Simulation summary

[r2SCAN] Al(La) alloy at 400 K: Gibbs free energy of grain boundary segregation = -1.858 eV, minimum segregation energy = -2.381 eV, solute misfit volume = 27.032 Å^3